DFT results

When LiNbRhGa in F-43m is calculated with PET-MAD-S 1.6+D3(BJ) (machine-learned potential), the unit-cell volume is 224.5 Å³, the number of atoms in the cell is 16 and the volume per atom is 14.03 Å³.
We ran rev-vdW-DF2 on FeNiAs in P-62m (remark: not the ground state) and found that its unit-cell volume is 110.3 Å³ and its number of atoms in the cell is 9.